Computed values

At the DFT (r2SCAN) level, Pt₈Zn₂Al (C2/m) shows a convex hull distance ΔE_hull of 68 meV per atom, an E_coh of 5.18 eV per atom, a DOS at E_F of 0.73 per eV per atom, an unenhanced Sommerfeld coefficient γ of 18.8 mJ/(mol K²), a ρ_calc of 17.52 g cm⁻³ and a formation energy per atom including spin-orbit coupling of -0.434 eV per atom. According to DFT (r2SCAN), Co₄NiIr₃ (C2/m) has a convex hull distance ΔE_hull of 67 meV per atom, an E_coh of 5.56 eV per atom, a DOS at E_F of 0.88 per eV per atom, an unenhanced Sommerfeld coefficient γ of 16.56 mJ/(mol K²), a ρ_calc of 14.55 g cm⁻³ and a formation energy per atom including spin-orbit coupling of 0.053 eV per atom. According to DFT (r2SCAN), TaNb₆Pt (Amm2) has a convex hull distance ΔE_hull of 27 meV per atom, an E_coh of 6.76 eV per atom, a DOS at E_F of 0.58 per eV per atom, an unenhanced Sommerfeld coefficient γ of 10.88 mJ/(mol K²), a ρ_calc of 11.1 g cm⁻³ and a formation energy per atom including spin-orbit coupling of -0.231 eV per atom. At the DFT (r2SCAN) level, Ti₄AuC₂Sb (P6̄m2) shows a convex hull distance ΔE_hull of 43 meV per atom, an E_coh of 5.73 eV per atom, a DOS at E_F of 0.55 per eV per atom, an unenhanced Sommerfeld coefficient γ of 10.48 mJ/(mol K²), a ρ_calc of 7.72 g cm⁻³ and a formation energy per atom including spin-orbit coupling of -0.748 eV per atom. Experimentally, BiNbO4 (phase not stated) has a heat capacity of 121.3 J/(mol K) (298.15 K). According to DFT (r2SCAN), orthorhombic bismuth niobate (BiNbO4) has a Cv (T = 50 K) of 24.6 J/(mol K), a Cv (T = 100 K) of 55.8 J/(mol K), a Cv (T = 200 K) of 96.6 J/(mol K), a Cv (T = 298 K) of 117.6 J/(mol K), a Cv (T = 600 K) of 139.8 J/(mol K) and a Cv (T = 1000 K) of 145.8 J/(mol K). At the DFT (r2SCAN) level, Cs₂LiPO₄ (Cmc2₁) shows a Cv (T = 50 K) of 51.2 J/(mol K), a Cv (T = 100 K) of 84.8 J/(mol K), a Cv (T = 200 K) of 123.2 J/(mol K), a Cv (T = 298 K) of 147.2 J/(mol K), a Cv (T = 600 K) of 180.0 J/(mol K) and a Cv (T = 1000 K) of 192.0 J/(mol K). At the PBEsol+DMFT level, Ti₆O (P3̄1m) (ε_biax = -2% in the (112̄0) plane) shows an electronic specific heat coefficient of 14.882 mJ/(mol K²). At the PBEsol+DMFT level, the ThCr2Si2-type HoFe₂Si₂ (100) surface (3.9-Å-thick slab) shows an electronic specific heat coefficient of 62.55 mJ/(mol K²). At the first-order quasi-harmonic phonons in HSE06 (with r²SCAN's k-mesh correction) level, LiAl₂PS₂ (I4̄m2) shows an average linear thermal expansion coefficient at 300 K (HSE06) of 7.2 ppm/K, a mean linear thermal expansion coefficient from 300 to 1000 K calculated with HSE06 of 8.9 ppm/K, an average Grüneisen parameter at 300 K (HSE06) of 0.72, a HSE06-calculated thermal pressure slope α_V·K_T at 300 K of 1.23 MPa/K, a B_Reuss at 300 K from HSE06 of 56.1 GPa and a heat capacity at constant pressure at 300 K by HSE06 of 125.4 J/(mol K). According to r²SCAN, quasi-harmonic to first order, at constant pressure, with the electrons' part, if any, RuPdAs₆ (Pn3̄) has a C_p(300 K) from r2SCAN of 186.4 J/(mol K). In the lab, Zr5Si3 (P63/mcm) shows a Sommerfeld coefficient of 23.36 mJ/(mol K²) (low-temperature specific heat) and a density of 6.04 g/cm³ (X-ray). At the DFT (r2SCAN) level, Zr5Si3 (I4/mcm) shows a convex hull distance ΔE_hull of 55 meV per atom, an E_coh of 6.14 eV per atom, a DOS at E_F of 0.81 per eV per atom, an unenhanced Sommerfeld coefficient γ of 15.20 mJ/(mol K²) and a ρ_calc of 5.87 g cm⁻³. At the r²SCAN, harmonic level, Li₂PdSi (F4̄3m) shows an edge wavenumber ratio ν_high/ν_low for the first gap in the r2SCAN lattice vibration spectrum (1 in the absence of a gap) of 1.45, an E_ZPE (r2SCAN) of 51.2 meV per atom and an entropy of lattice vibrations at 298 K at the r2SCAN level of 95.6 J/(mol K). At the PBEsol+DMFT level, the MgNbCo₂ (110) surface (Fm3̄m) (6.3-Å-thick slab) shows an electronic specific heat coefficient of 15.448 mJ/(mol K²). According to PBEsol+DMFT, Ta₃NbW₄ (Cmmm) has an electronic specific heat coefficient of 13.848 mJ/(mol K²). According to r²SCAN+rVV10, Rb3AcTh2Te6 (C2/m) has a convex hull distance ΔE_hull of 44 meV per atom, an E_coh of 4.33 eV per atom, a DOS at E_F of 0.59 per eV per atom, an unenhanced Sommerfeld coefficient γ of 16.7 mJ/(mol K²), a ρ_calc of 6.04 g cm⁻³ and a formation energy per atom including spin-orbit coupling of -1.482 eV per atom. According to DFT (r2SCAN), Ni₅AuGa₄ (P4/mmm) has a convex hull distance ΔE_hull of 54 meV per atom, an E_coh of 4.10 eV per atom, a DOS at E_F of 0.45 per eV per atom, an unenhanced Sommerfeld coefficient γ of 10.7 mJ/(mol K²), a ρ_calc of 10.38 g cm⁻³ and a formation energy per atom including spin-orbit coupling of -0.297 eV per atom.